Within r2SCAN+rVV10 shifted to the HSE06 gap, C3H9SBr (P21/m) is found to have a refractive index at long wavelengths of 1.71, an electronic permittivity of 2.92, a refractive index at 589 nm of 1.74, a birefringence at long wavelengths of 0.059, a birefringence at 589 nm of 0.066 and a Abbe number of 39.
C6H12S2 (P-1) was studied in PET-OMAD-S+D3(BJ) (machine-learned potential) (remark: doubtful: it relaxed to a cell whose proportions differ from the given one's by over 8%), where its volume equals 9.4 Å³ per atom.
Within hybrid DFT (HSE06), C10H8Br2CdCl2N2 (P21/c) is found to have a calculated least direct gap of 4.71 eV and a calculated band gap with spin-orbit coupling of 4.66 eV.
Within HSE06 with spin-orbit coupling where it matters, at 300 K, CuAu-I ordered In0.5Ga0.5As (P-4m2) is found to have a density-of-states mass of the holes in HSE06 of 0.27 mₑ.
YAgHgCd (F-43m) was studied in DFT (r2SCAN), where its interband ε2 (3 eV) equals 11 and its interband ε2 (5 eV) equals 7.0.
Within r2SCAN+rVV10, BaBSe3 (P21/c) is found to have an electron mass (along b) of 0.40 m_e, an electron mass (at 16° from a) of 3.4 m_e and an electron mass (at 16° from the normal to the ab plane) of 11 m_e.
IrCo5 (P-62m) was studied in HSE12, where its net moment equals 1.95 μB per atom.
Holes in BaTiTeO6 (P312) was studied in HSE06 with spin–orbit coupling, where its Seebeck coefficient at 900 K (doping 1e+18 per cm³) equals 831 μV/K, its Seebeck coefficient at 900 K (doping 1e+19 per cm³) equals 632 μV/K, its Seebeck coefficient at 900 K (doping 1e+20 per cm³) equals 434 μV/K and its Seebeck coefficient at 900 K (doping 1e+21 per cm³) equals 238 μV/K.
Within r2SCAN with spin–orbit coupling, conduction-band electrons in LaMg3Sb3 (R-3) (remark: The undoped crystal's own electrons and holes change the coefficient by 10 μV/K or more up to 10¹⁸ per cm³ at 900 K, and the second set's often at heavier doping and lower temperature too. Those values hang on the gap, and on giving electrons and holes the same relaxation time. r2SCAN usually makes a gap too narrow. HSE06 gives these bands a gap of 0.97 eV) is found to have a highest power factor over relaxation time (300 K) of 27 ×10¹⁰ W/(m K² s), a highest power factor over relaxation time (600 K) of 43 ×10¹⁰ W/(m K² s) and a highest power factor over relaxation time (900 K) of 56 ×10¹⁰ W/(m K² s).
A tantalum-on-calcium antisite defect in CaTa2O(P4O13)(P2O7) (C2/m) (Δμ at the growth limit of lowest defect ΔH_f) was studied in r2SCAN with HSE06 band edges (remark: further charges may be stable), where its formation energy with Fermi level at valence band top (charge +3) equals -9.29 eV and its formation energy with Fermi level at valence band top (charge +2) equals -5.97 eV.
Ca2PtZn4Ge3 (P-4m2) was studied in DFT (r2SCAN), where its field gradient Vzz (Ca) equals -1.16 ×10²¹ V/m², its field gradient's asymmetry (Ca) equals 0.25, its quadrupole coupling size (Ca) equals 1.14 MHz and its highest NQR line (Ca) equals 0.243 MHz.
Y2Cu2Zn (Immm) was studied in DFT (r2SCAN), where its states at the Fermi level per eV per atom of its element (Y 4d) equals 1.09, its states at the Fermi level per eV per atom of its element (Cu 3d) equals 0.084 and its states at the Fermi level per eV per atom of its element (Zn 3d) equals 0.011.
TlYBr4 (C2/m) was studied in r2SCAN+rVV10 shifted to the HSE06 gap, where its onset of direct absorption at 1 per μm equals 4.58 eV, its calculated onset above band gap equals 1.04 eV, its onset of direct absorption at 10 per μm equals 4.92 eV, its direct absorption at 589 nm equals 0.00 per μm and its efficiency of an ideal solar cell 0.5 μm thick by direct absorption equals 0.1 %.
Be2CuInTe4 (I-42m) was studied in DFT-PBEsol, where its mean electron mass equals 0.32 electron masses.
Within r2SCAN+rVV10 with HSE06 band edges, fluorine substituting for tellurium in rock salt PbTe (Fm-3m) (Δμ at the growth limit of lowest defect ΔH_f) is found to have a formation energy with Fermi level at valence band top (charge +1) of 0.36 eV and a formation energy with Fermi level at valence band top (charge -1) of 2.19 eV.
Within r2SCAN with HSE06 band edges, aluminum substituting for magnesium in ordered Mg0.4Zn0.6Se0.2S0.8 (I-4m2) (Δμ at the growth limit of lowest defect ΔH_f) is found to have a formation energy with Fermi level at valence band top (charge +1) of -2.20 eV, a formation energy with Fermi level at valence band top (charge 0) of 1.28 eV and a formation energy with Fermi level at valence band top (charge -1) of 5.18 eV.
A sulfur vacancy in SbS2 (C2/m) (4i site at (0.49, 0, 0.68), under the growth conditions most favorable for the defect) was studied in r2SCAN+rVV10 with HSE06 band edges (remark: further charges may be stable), where its formation energy with Fermi level in mid gap equals 0.54 eV.
Within r2SCAN+rVV10, AuHf6Mo11O48 (P1) is found to have a density of 5.25 g/cm³, an energy above competing phases of 96 meV/atom and a cohesive energy of 6.10 eV/atom.
Ba2CdS3 (P-3m1) was studied in DFT (r2SCAN), where its density equals 4.745 g/cm³, its mean distance to the nearest neighbour equals 3.001 Å, its lattice constant a equals 4.338 Å, its lattice constant c equals 10.37 Å and its mean distance from the Cd site to its 6 nearest neighbours equals 2.860 Å.
Within DFT (r2SCAN), Fe2AlSi (P4/mmm) is found to have an energy of formation of -0.25 eV per atom.
Within hybrid DFT (HSE06), Sc2WO6 (Pbcn) is found to have a calculated least direct gap of 4.40 eV and a calculated band gap with spin-orbit coupling of 4.34 eV.
Within DFT (r2SCAN), Ba2AgAu (Pmc21) (remark: metallic, and in good metals electrons carry most of the heat) is found to have a bulk over shear modulus of 2.23, a longitudinal sound speed of 2.58 km/s, a transverse sound speed of 1.37 km/s, a mean sound speed of 1.53 km/s, a Debye temperature of 140 K and a minimum lattice thermal conductivity of 0.28 W/(m K).
Within DFT-PBEsol, niobium substituting for hafnium (site 1 of 3) in ScHf5C6 (C2/m) (sublattice concentration 1/20) is found to have a substitution energy of 0.10 eV.
Within DFT (r2SCAN), Ba2CaCrN4 (Pmmn) (remark: elastically unstable) is found to have an elastic constant (C44) of -44.7 GPa, an elastic constant (C55) of 16.9 GPa and an elastic constant (C66) of 49.1 GPa.